First-principles data

Crystal; Symmetry; Functional; Result
MgAgInSn; P3m1; r2SCAN+SOC; "cell volume V 97.75 Å³; number of atoms in the cell 4; volume per atom 24.44 Å³"
CsK2LiCl4; Cmmm; HISS+SOC; "unit cell volume 472.5 Å³; number of atoms in the cell 16"
SrY2MnN4; Cmcm; r²SCAN; "conventional cell volume (Z = 4) 473.0 Å³; volume per atom 14.78 Å³"
CdSnSCl2; Cmcm; rVV10; "cell volume 504.9 Å³; number of atoms in the cell 20"